Calculated properties

Crystal  Theory  Remark  Vibrational contribution to the entropy at room temperature [k_B per atom]  Vibrational zero-point energy [meV/atom]
non-crystalline Ge₂₇As₃₆Te₃₇ (at.%)  r2SCAN+rVV10  a learned potential made the glass  5.10  24.4
amorphous In48Zn26Zr26 oxide  r2SCAN+rVV10  a learned potential made the glass  2.66  60.9
non-crystalline hafnium zirconium lanthanum oxide (Hf0.39Zr0.36La0.25O1.875)  r2SCAN+rVV10  a learned potential made the glass  2.54  63.5
non-crystalline Ge₂₁P₆Se₆₅S₈ (at.%)  r2SCAN+rVV10  a learned potential made the glass  4.67  31.0